Calculated properties

SnNiLuLi (#216), ε_biax = +1% in the (001) plane by r2SCAN → lowest ω_opt(Γ) (< 0 if imaginary) 141.7 1/cm
NaSr4F10 (C2/m) by HSE06 → maximum absolute local magnetic moment on F (atomic-sphere integration) 0.48 μ_B
Ga3Au4ScCa2 (#115) by r2SCAN → Ca 3d PDOS at E_F (states/eV/Ca atom) 0.42, Sc 3d PDOS at E_F (states/eV/Sc atom) 0.98, Au 5d PDOS at E_F (states/eV/Au atom) 0.11, Ga 4s PDOS at E_F (states/eV/Ga atom) 0.060, Ga 4p PDOS at E_F (states/eV/Ga atom) 0.63
Ba6Sb3P (#14) by r²SCAN+SOC → hole-band spin splitting 0.00 meV, spin-splitting coefficient α_VB 0.00 eV Å, conduction-band spin splitting Δ_c 0.00 meV, k-linear conduction-band spin-splitting coefficient 0.00 eV Å
BiSrO2Br (#63), Bi-site vacancy (VBi) by r²SCAN with HSE06 band edges → (+2/+1) level relative to the valence band maximum 0.39 eV, (+2/+1) level's depth below the conduction band minimum 3.86 eV, (+1/0) level relative to the valence band maximum 0.99 eV, (+1/0) level's depth below the conduction band minimum 3.27 eV, (-2/-3) level relative to the valence band maximum 2.37 eV, (-2/-3) level's depth below the conduction band minimum 1.88 eV
cubic gallium arsenide, interstitial O atom (O_i) by DD-RSH-CAM (remark: further charges may be stable) → (0/-2) level relative to the valence band maximum 1.30 eV, (0/-2) level's depth below the conduction band minimum 0.23 eV
AlAgAu2 (#123) by HISS → bulk modulus B 124 GPa
Bi2Ba6SbP (#14) by r²SCAN+rVV10 → G-modulus 10.1 GPa, elastic modulus (E) 26.8 GPa, Poisson coefficient 0.33, theoretical density 5.05 g/cm3, bulk modulus 24.9 GPa, A_U 0.55